{"compound": "orthorhombic ordered ZnS0.4Se0.4Te0.2", "space_group": "Imm2, #44", "method": "r²SCAN", "formation energy from the elements [eV/atom]": -0.82}
{"compound": "P4/mbm Hf3Si2(100) on Pm-3m FeNi3(100)", "method": "r2SCAN+rVV10", "separation work [J/m²]": 4.57, "minimum interfacial distance [angstrom]": 2.27, "contact potential difference Φ(Hf3Si2) − Φ(FeNi3) [eV]": -0.575}
{"compound": "monoclinic Mg2Ni2Ga3", "space_group": "C2/m, #12", "method": "r²SCAN", "interband ε2 at 3 eV": 17, "interband ε2 at 5 eV": 7.4}
{"compound": "Cu10Sb3", "space_group": "P63/m", "method": "r²SCAN", "resistivity–mean free path product along the worst axis [×10⁻¹⁶ Ω m²]": 33.3}
{"compound": "tetragonal Fe5Co3", "space_group": "I4/mmm, #139", "method": "r2SCAN + SOC", "magneto-crystalline anisotropy energy density K_MCA [MJ/m³]": -0.18, "MAE [meV per magnetic atom]": -0.013, "magnetic polarization J (spin only) [T]": 2.44}
{"compound": "triclinic BaAg2AlF8", "space_group": "P-1, #2", "method": "r2SCAN + SOC", "magnetic polarization J (spin only) [T]": 0.07}
{"compound": "antiperovskite Gd3AlC", "method": "r²SCAN", "relative change in magnetic moment per unit volumetric strain, (dM/M)/(dV/V)": 0.05, "bulk modulus B [GPa]": 75.3}
{"compound": "Ho3ScO6", "space_group": "R-3", "method": "r²SCAN", "mass per unit volume [g cm⁻³]": 7.63, "ΔE vs. competing phases [meV atom⁻¹]": -7}
{"compound": "orthorhombic ordered Sn0.875Ge0.125O2 (010)", "space_group": "Immm, #71", "method": "r²SCAN", "surface energy per unit area [J/m²]": 1.26}
{"compound": "tetragonal ordered Sr0.5Ca0.5MoO4 (101)", "space_group": "I-4m2, #119", "system": "top layer O, then MoO and 2 O and, on the other side, top layer O, then Mo, O and 2 O", "method": "r²SCAN", "average surface formation energy [J/m²]": 0.63, "filled surface-state position with respect to the VB maximum [eV]": 0.94, "tensile surface stress averaged over both faces and all in-plane directions [N/m]": 0.3}
{"compound": "orthorhombic barium metasilicate", "space_group": "P2_12_12_1, #19", "method": "HSE06", "calculated minimum direct band gap [eV]": 6.50, "calculated band gap with SOC [eV]": 6.37}
{"compound": "ferroelectric lithium tantalate", "space_group": "R3c, #161", "system": "+3% [0001] uniaxial strain, lateral dimensions fixed", "method": "r²SCAN", "wavenumber of the lowest-lying optical phonon at the Brillouin zone centre (negative if imaginary) [cm^-1]": 144.0}
{"compound": "cubic aluminum nitride", "space_group": "F-43m, #216", "system": "uniaxial [001] strain of +1.5%", "method": "MEAM (force field)", "E_strained − E_unstrained [meV atom⁻¹]": 0.819, "uniaxial stress (tension positive) [GPa]": 1.735}
{"compound": "orthorhombic CaCu5Ga7", "space_group": "Imm2, #44", "method": "r²SCAN", "volume-normalized absorption cross section of a small nanosphere in water (400–700 nm) [μm²/μm³]": 11, "volume-normalized absorption cross section of a small nanosphere in water (700–1350 nm) [μm²/μm³]": 3.0}
{"compound": "hexagonal Hf6NiAs2", "space_group": "P-62m, #189", "method": "r²SCAN", "Bader volume averaged over Hf sites [Å3]": 16.9, "Bader volume averaged over Ni sites [Å3]": 19.1, "Bader volume averaged over As sites [Å3]": 23.9}
{"compound": "triclinic CuCd2(PO4)2", "space_group": "P-1, #2", "method": "r2SCAN+U", "average QTAIM charge of Cu [e]": 1.29, "average QTAIM charge of Cd [e]": 1.44, "average QTAIM charge of P [e]": 3.86, "average QTAIM charge of O [e]": -1.49}
{"compound": "orthorhombic NbW2", "space_group": "Cmme, #67", "method": "HSE03+SOC", "mean density of states in a window of roughly ±0.2 eV centred on EF [states/eV per atom]": 0.421}
{"compound": "orthorhombic VCrB2", "space_group": "Amm2, #38", "method": "r²SCAN", "reflectivity at 450 nm [%]": 45, "reflectivity at 550 nm [%]": 51, "reflectivity at 633 nm [%]": 56, "reflectivity at 650 nm [%]": 57}
{"compound": "orthorhombic NbZr2C", "space_group": "Cmcm, #63", "system": "(010) biaxial strain, ε = +1%", "method": "r²SCAN", "V/N [Å3/atom]": 17.0}
{"compound": "orthorhombic YPd", "space_group": "Cmcm, #63", "method": "r²SCAN", "S-wave velocity of the polycrystalline material [km/s]": 1.959, "Debye temperature from elastic constants [K]": 233.0}
{"compound": "monoclinic AgSe4", "space_group": "P2_1/c, #14", "method": "r2SCAN+rVV10", "formation energy from the elements [eV/atom]": 0.04}
{"compound": "MgCuP", "space_group": "Pnma", "system": "Mg vacancy", "method": "r2SCAN with HSE06 band edges", "(-/0) level relative to the valence band maximum [eV]": 0.01, "(-/0) level's depth below the conduction band minimum [eV]": 0.48, "(2-/-) level relative to the valence band maximum [eV]": 0.05, "(2-/-) level's depth below the conduction band minimum [eV]": 0.45}
{"compound": "CoMnAlO4", "space_group": "P4122", "method": "r2SCAN+U", "hull distance [meV atom⁻¹]": 16, "mass per unit volume [g cm⁻³]": 4.80}
{"compound": "GeTe(100) [Fm-3m] on top of Cu2CdSiSe4(010) [Pmn2_1]", "method": "r2SCAN+rVV10 with HSE06 band edges", "valence band discontinuity ΔEv (positive if higher in GeTe) [eV]": 1.39, "conduction band discontinuity ΔEc (positive if higher in GeTe) [eV]": 0.101}
{"compound": "B1 lithium fluoride", "measured": "band gap 14.0 eV", "method": "revPBE", "calculated VBM–CBM gap [eV]": 8.58}
{"compound": "orthorhombic HfZr2Ni", "space_group": "Cmcm, #63", "method": "r²SCAN", "hafnium 5d density of states at the Fermi energy per eV per hafnium atom": 1.22, "zirconium 4d density of states at the Fermi energy per eV per zirconium atom": 0.96, "nickel 3d density of states at the Fermi energy per eV per nickel atom": 0.41}
{"compound": "Y2ZnSe4", "space_group": "Fd-3m", "system": "interstitial Y", "method": "r2SCAN+rVV10 with HSE06 band edges", "remark": "further charges may be stable", "(2+/3+) level relative to the valence band maximum [eV]": 0.94, "(2+/3+) level's depth below the conduction band minimum [eV]": 0.12, "(+/2+) level relative to the valence band maximum [eV]": 1.00, "(+/2+) level's depth below the conduction band minimum [eV]": 0.06, "(0/+) level relative to the valence band maximum [eV]": 1.04, "(0/+) level's depth below the conduction band minimum [eV]": 0.01}
{"compound": "tetragonal RuCuAl", "space_group": "I4mm, #107", "method": "HSE06", "calculated VBM–CBM gap [eV]": 0.00}
{"compound": "cubic TiFeCoIn", "space_group": "F-43m, #216", "method": "r²SCAN", "bulk-to-shear modulus ratio": 1.75, "longitudinal elastic wave velocity (vl) [km/s]": 5.40, "shear sound velocity [km/s]": 3.08, "mean acoustic wave velocity [km/s]": 3.42, "Debye temperature [K]": 419, "κph,min [W/mK]": 1.1}
{"compound": "Ga2Al2GeO8", "space_group": "C2/m", "method": "r²SCAN", "Vzz(Ga) [×10²¹ V/m²]": 1.66, "asymmetry parameter of the electric field gradient at Ga": 0.35, "Ga quadrupolar coupling constant CQ (absolute value) [MHz]": 6.87, "highest NQR transition frequency for Ga [MHz]": 3.50, "Vzz(Al) [×10²¹ V/m²]": -0.80, "asymmetry parameter of the electric field gradient at Al": 0.72}
{"compound": "monoclinic Cr2TiV2O10", "space_group": "P2_1/m, #11", "method": "r2SCAN+U", "formation energy from the elements [eV/atom]": -2.54}
{"compound": "hexagonal TaMn2", "space_group": "P6_3/mmc, #194", "method": "PBEsol+DMFT at 600 K with a fixed double counting", "magnetic-ion share of the DMFT DOS at the gap edge where that share is smaller (0 if gapless or if a wide band sets the gap) [%]": 0.00}